Computed values

At the RPBE level, a (100)-oriented surface of Ni2SbTe2 in #38 shows a RPBE adsorption energy of C of 4.48 eV, a RPBE-calculated adsorption energy E_ads for CH3 of 0.95 eV and a difference in adsorption energy (C minus CH3) calculated with the RPBE functional of 3.53 eV. At the RPBE level, a (210)-oriented surface of ZrRhP in #62 shows a RPBE adsorption energy of C of 2.68 eV, a RPBE-calculated adsorption energy E_ads for CH3 of 0.79 eV and a difference in adsorption energy (C minus CH3) calculated with the RPBE functional of 1.89 eV.